Q: What does r²SCAN give for Dy₃Ag₄Sn₄ (#71)?
A: The L* (CIELAB colour) is 75, the CIE 1976 a* coordinate is 1, the colour coordinate b* is -2 and the chroma C* is 2.

Task: estimate the r2SCAN+U+rVV10 result for VSbO4Se (P1).
Answer: largest local moment 1.54 μB, μ_0M_s 0.00 T and FM stabilisation energy against the most favourable competing order -4 meV per magnetic atom

Task: estimate the r2SCAN+rVV10 result for AgMnTe₃ (#148).
Answer: Bader partial charge averaged over Ag sites 0.19 e, Bader partial charge averaged over Mn sites 0.82 e and Bader partial charge averaged over Te sites -0.34 e

Q: What does r²SCAN give for Ca₄P₆N₁₂S (#217) (T/K = 300)?
A: The κL is 4.6 W m⁻¹ K⁻¹, the kL (no isotope scattering) is 4.8 W m⁻¹ K⁻¹, the polycrystalline lattice thermal conductivity (100 nm grain size) is 3.8 W m⁻¹ K⁻¹, the lattice component of thermal diffusivity is 2.5 mm²/s, the isochoric volumetric heat capacity is 1.82 MJ/(m³ K) and the heat-capacity-weighted mean anharmonic linewidth relative to frequency (%) is 1.6.

Q: What does r²SCAN give for Rh₃Pt₄Zn₂ (#12)?
A: The atomisation energy per atom including spin-orbit effects is 4.61 eV atom⁻¹.

Task: estimate the r²SCAN result for Ti₄AuPN₂ (#187).
Answer: compression modulus 196 GPa

Task: estimate the r2SCAN+DMFT at 600 K with a fixed double counting result for HfCr₉ (#123) (double counting: fixed, bands: r2scan, kelvin: 600).
Answer: magnetic-ion contribution to the states at the poorer edge of the DMFT gap (0 if there is no gap or a wide band sets it) 0.00 % and mean long-time local moment on chromium in dynamical mean-field theory 0.14 μB

Task: estimate the r2SCAN+rVV10 result for TlSbBr₄ (#15).
Answer: energy above the convex hull 26 meV per atom, cohesive energy (E_coh) 2.60 eV atom⁻¹, ρ 5.31 g/cm³ and E_form (SOC) -0.716 eV atom⁻¹

Task: estimate the r²SCAN result for MoCrRh₂ (#139).
Answer: electronic density of states at the Fermi level N(EF) 0.88 per eV per atom

Task: estimate the r2SCAN+rVV10 with HSE06 band edges result for the MgAl₂O₄(100)/ZnAl₂Se₄(100) heterointerface.
Answer: valence band offset Ev(film) − Ev(substrate) -2.72 eV and conduction band offset Ec(film) − Ec(substrate) 1.32 eV

Q: What does r²SCAN give for Sc₄SnSbN (#63)?
A: The absolute local spin moment on Sc including SOC is 0.22 μB and the net spin moment μS from a spin-orbit calculation is 1.73 μB per formula unit.

Task: estimate the r²SCAN result for La₂Pd₅Pt (#55).
Answer: cell volume per atom 18.6 Å³ per atom